Computed values

| crystal | symmetry | method | result |
|---|---|---|---|
| ordered Sc0.6In0.2Al0.2N | C2/m | PBE | volume of the unit cell (40 atoms) 449.8 Å³; volume per atom 11.24 Å³ |
| rock-salt YP | Fm-3m | PET-OMAD-S (machine-learned potential) | cell volume V (8 atoms) 175.9 Å³; volume per atom 21.98 Å³ |
| LiScTiO4 | C2 | r2SCAN | volume of the conventional unit cell 152.2 Å³; number of formula units Z 2 |
| Ba2Cu2ZnO2S2 | I4/mmm | PBEsol | unit cell volume 302.8 Å³; number of formula units Z 2 |
| Mg4Au6InHg | P2/m | r2SCAN | cell volume (12 atoms) 218.5 Å³ |
| TmNi2P2 | I4/mmm | r2SCAN | unit cell volume (Z = 2) 135.5 Å³ |
| Ca4(CN2)N2 | Pnma | r2SCAN | volume of the unit cell (36 atoms) 561.6 Å³ |
| YAgO2 | R-3m | SevenNet-l3i5 (machine-learned potential) | unit cell volume (hexagonal axes, 12 atoms) 205.0 Å³ |